First-principles data

Crystal, Space group, Case, Method, Remark, Result
Ca8Rh3Pd2, Cmmm, -, r²SCAN, -, density of states at the Fermi level 0.53 per eV per atom
MnCoB2, Pmc21, "(010) surface, 4.0 Å thick film", HSE06, doubtful, surface electron affinity χ 4.34 eV
ZrPtZn, P-62m, lattice fixed to that of ZrPtAl, PBEsol, -, lowest zone-center optical phonon frequency (negative if imaginary) 85.05 1/cm
ScMnRuSi2, I-4m2, -, MACE-MPA-0 (machine-learned potential), -, volume per atom 15.5 Å³ per atom